{"formula": "Fe₃Sc₂Si₅ (1 1 0)", "sg": "P4/mnc", "case": "terminated by Sc over Si and, on the other side, terminated by Fe over Si", "xc": "r2SCAN", "mean surface energy γ [J/m2]": 1.96, "azimuthally averaged mean surface stress (tensile > 0) [N/m]": 1.9}
{"formula": "HgMgTe₂ (1 0 0)", "sg": "Pmn2₁", "case": "t_film = 11.5 Å", "xc": "PBEsol", "E_surf [J/m2]": 0.27}
{"formula": "I₆Sr₂Yb", "sg": "P3̄1m", "xc": "r²SCAN+rVV10", "calculated direct band gap [eV]": 1.15, "calculated Eg^SOC [eV]": 0.59}
{"formula": "CdPSbSn", "sg": "Cc", "xc": "r²SCAN+rVV10", "average electron effective mass [mₑ]": 0.04}